{"formula": "MnFe", "sg": "P-6m2", "xc": "PET-OMat-S (machine-learned potential)", "volume of the unit cell [Å³]": 20.82, "number of atoms in the cell": 2}
{"formula": "Ti₃Mn₄FeCo₄Ge₄", "sg": "R3m", "xc": "r²SCAN", "volume of the unit cell (hexagonal axes, Z = 3) [Å³]": 579.4, "volume per atom [Å³]": 12.07}